DFT results

r2SCAN gives TcZnSn<sub>4</sub> (space group I4/mcm) a plasma frequency anisotropy ω<sub>p</sub>,mid/ω<sub>p</sub>,max along the principal axes of 0.55, a total solar absorptance of a smooth, flat surface of 48 %, a light transmittance τ<sub>v</sub> of a layer of thickness 200 nm under daylight illumination of 0.00 %, a −ε′/ε″ (555 nm) of 0.00, a reflectance (555 nm) of 57 % and a variation of reflectance R with polarisation at 555 nm of 2 points.

HSE06+SOC gives holes in LiNbO3-type ZnGeO3 (space group R3c) a (PF/τ)_max (300 K) of 22 ×10¹⁰ W/(m K² s), a (PF/τ)_max (600 K) of 43 ×10¹⁰ W/(m K² s) and a (PF/τ)_max (900 K) of 54 ×10¹⁰ W/(m K² s).

r2SCAN gives AuInS<sub>2</sub> (space group P6<sub>3</sub>/mmc) an average Bader volume per Au atom of 30.5 Å^3, an average Bader volume per In atom of 15.2 Å^3 and an average Bader volume per S atom of 24.8 Å^3.

r²SCAN+D3(BJ) gives HfNbS<sub>4</sub> (space group P2/m) an atomic volume of 21 Å³/atom.

r²SCAN with HSE06 band edges predicts that a H interstitial in K<sub>3</sub>NaTh<sub>2</sub>O<sub>6</sub> (space group C2/c) (in the growth that favours it most) has an E<sub>f</sub>(q = +1, E<sub>F</sub> = E<sub>VBM</sub>) of -1.72 eV and an E<sub>f</sub>(q = -1, E<sub>F</sub> = E<sub>VBM</sub>) of 5.45 eV.

r²SCAN+rVV10 predicts that cesium auride (110) (Pm-3m) deposited on NdPdBi (110) (F-43m) has a separation work of 0.90 J/m², a shortest nearest-neighbor distance across the interface of 2.70 angstrom and an interface dipole potential of -1.65 eV.

r2SCAN predicts that Y<sub>2</sub>MgIrO<sub>6</sub> (space group P2<sub>1</sub>/c) has an elastic constant C<sub>11</sub> of 258 GPa, an elastic constant C<sub>12</sub> of 167 GPa, an elastic constant C<sub>13</sub> of 108 GPa, an elastic constant C<sub>22</sub> of 313 GPa, an elastic constant C<sub>23</sub> of 130 GPa and an elastic constant C<sub>33</sub> of 272 GPa.

r²SCAN with HSE06 band edges gives Cr on the Zr site in Bi<sub>2</sub>ZnZrO<sub>6</sub> (space group R3) (in the growth that favours it most) an E<sub>f</sub>(q = +2, E<sub>F</sub> = E<sub>VBM</sub>) of -2.69 eV, an E<sub>f</sub>(q = +1, E<sub>F</sub> = E<sub>VBM</sub>) of -1.24 eV, an E<sub>f</sub>(q = 0, E<sub>F</sub> = E<sub>VBM</sub>) of 0.30 eV, an E<sub>f</sub>(q = -1, E<sub>F</sub> = E<sub>VBM</sub>) of 2.08 eV, an E<sub>f</sub>(q = -2, E<sub>F</sub> = E<sub>VBM</sub>) of 6.10 eV and an E<sub>f</sub>(q = -3, E<sub>F</sub> = E<sub>VBM</sub>) of 9.98 eV.

r2SCAN predicts that smithsonite (ZnCO3) (space group R-3c) has a vibrational free energy at 50 K of 104 meV atom⁻¹, a vibrational free energy at 100 K of 103 meV atom⁻¹, a vibrational free energy at 200 K of 96 meV atom⁻¹, a vibrational free energy at 298 K of 82 meV atom⁻¹, a vibrational free energy at 600 K of 11 meV atom⁻¹ and a vibrational free energy at 1000 K of -132 meV atom⁻¹.

r²SCAN+rVV10 gives LaBiZnO<sub>4</sub> (space group P4/nmm) a magnetic moment per atom of 0.0 Bohr magnetons per atom.

r2SCAN gives CaRhZnSi<sub>2</sub> (space group I-4m2) an unscreened Drude plasma energy of 4.73 eV, a minimum Drude plasma frequency over polarization directions of 4.61 eV, a lowest plasmon energy ħω_pl of 16.12 eV, a −ε′/ε″ (633 nm) of 0.26, an absorptance averaged over the solar spectrum in the opaque limit of 43 % and a T<sub>lum</sub> (film thickness 10 nm) of 44 %.

SevenNet-0 (machine-learned potential) predicts that Hf<sub>4</sub>MgN<sub>2</sub>Te (space group P-6m2) has a lowest zone-center optical phonon frequency (negative if imaginary) of 36.68 cm-1.

r2SCAN predicts that Pr<sub>4</sub>C<sub>2</sub>Cl<sub>5</sub> (space group Immm) has an average Bader volume per Pr atom of 21.3 Å^3, an average Bader volume per C atom of 15.4 Å^3 and an average Bader volume per Cl atom of 30.1 Å^3.

r2SCAN gives Cs<sub>3</sub>VO(CO<sub>3</sub>)(O<sub>2</sub>)<sub>2</sub> (space group Cm) a n for E ∥ (θ = 53° from z, φ = 180° from x) of 1.625, a refractive index for light polarized along the b axis of 1.630 and a n for E ∥ (θ = 37° from z, φ = 0° from x) of 1.636.

r²SCAN+rVV10 predicts that C<sub>4</sub>H<sub>10</sub>N<sub>10</sub>O<sub>8</sub>P<sub>2</sub>Zn<sub>3</sub> (space group C2/c) has a hole effective mass along b of 4.3 m_e, a m* of holes at 12° from the a-axis of 5.2 m_e and a hole effective mass at 12° from the normal to the ab plane of 12 m_e.

r2SCAN predicts that Mg<sub>2</sub>InSbN<sub>4</sub> (space group Pmn2<sub>1</sub>) has a CBM effective mass of 0.17 m_e.

r2SCAN gives Er<sub>5</sub>Au<sub>2</sub>Bi (space group I4/mcm) a ρ × λ (worst axis) of 31.9 ×10⁻¹⁶ Ω m².

PBEsol gives Ag<sub>2</sub>LiRhH<sub>6</sub> (space group Fm-3m) a static dielectric constant ε<sub>0</sub> of 25.

r2SCAN gives Mg<sub>8</sub>Pd<sub>2</sub>In (space group C2/m) an imaginary part of the interband dielectric function at 3 eV of 3.7 and an imaginary part of the interband dielectric function at 5 eV of 2.1.

r²SCAN with HSE06 band edges gives the Zr self-interstitial in orthorhombic calcium zirconate (space group Pnma) (remark: further charges may be stable) an unpaired-spin count for q = +4 of 0.00, an unpaired-spin count for q = +2 of 0.00 and an unpaired-spin count for q = +1 of 1.

r²SCAN+rVV10 predicts that P63/mmc Pt2Si3(10-10) on I-42d AgAlTe2(103) has a shortest nearest-neighbor distance across the interface of 2.41 angstrom and an interface dipole potential of -0.07 eV.

r2SCAN gives Re<sub>3</sub>B in contact with AlGaN<sub>2</sub> (0001) an interface energy E<sub>int</sub> of 2.74 J/m².

PBEsol+DMFT at 600 K with a fixed double counting predicts that NaMo6Se8 (space group R-3) (double counting: fixed, kelvin: 600) has a magnetic-ion character at the poorer band edge in DMFT, set to 0 if gapless or if a wide band determines the gap of 0.00 %.

r²SCAN+U predicts that Fe<sub>3</sub>NbV<sub>2</sub>(PO<sub>4</sub>)<sub>6</sub> (space group R3) has a hull distance of 59 meV atom⁻¹ and a calculated density of 3.49 g/cm3.